Cd(N3)2 in #166
functional: r2SCAN meta-GGA
remark: without LO-TO splitting
highest zone-center phonon: 2220 cm⁻¹